{"compound": "InAlN2", "space_group": "P3m1, No. 156", "method": "DFT-PBE", "unit cell volume [Å³]": 53.02, "number of formula units Z": 1}
{"compound": "MgAuP", "space_group": "P6_3/mmc, No. 194", "method": "MACE-MPA-0 (machine-learned potential)", "volume of the unit cell [Å³]": 110.4, "number of atoms in the cell": 6}
{"compound": "BaPt2SnAs", "space_group": "P2_1/m, No. 11", "method": "DFT-r2SCAN", "cell volume V (10 atoms) [Å³]": 228.6, "volume per atom [Å³]": 22.86}
{"compound": "NiPt2Zn", "space_group": "P4/mmm", "method": "vdW-DF-C09", "unit cell volume (Z = 1) [Å³]": 53.77, "volume per atom [Å³]": 13.44}
{"compound": "Li2CoBO4", "space_group": "I-4, No. 82", "method": "r²SCAN+U", "unit-cell volume [Å³]": 143.7, "number of atoms in the cell": 16}
{"compound": "Janus SnSSe", "space_group": "P3m1, No. 156", "method": "optB88-vdW", "cell volume V [Å³]": 76.47, "number of atoms in the cell": 3, "volume per atom [Å³]": 25.49}
{"compound": "SrCaNb2O6", "space_group": "Fm-3m, No. 225", "method": "MACE-MPA-0 (machine-learned potential)", "volume of the unit cell (40 atoms) [Å³]": 534.7}
{"compound": "ZrZnPN", "space_group": "P3m1", "method": "r²SCANh", "unit cell volume (4 atoms) [Å³]": 62.40}
{"compound": "Ti2Si", "space_group": "R-3m", "method": "DFT-PBE", "conventional cell volume (hexagonal axes, 9 atoms) [Å³]": 157.6, "volume per atom [Å³]": 17.51}
{"compound": "CuAu-ordered Ga2AsSb", "method": "DFT-PBE", "volume of the unit cell [Å³]": 107.4, "number of atoms in the cell": 4}
{"compound": "HfRuNiAl", "space_group": "F-43m, No. 216", "method": "DFT (LDA)", "conventional cell volume (16 atoms) [Å³]": 223.1}
{"compound": "YbFeIn5", "space_group": "P4/mmm, No. 123", "method": "DFT-PBEsol", "remark": "not the ground state", "volume of the unit cell (Z = 1) [Å³]": 152.3, "volume per atom [Å³]": 21.76}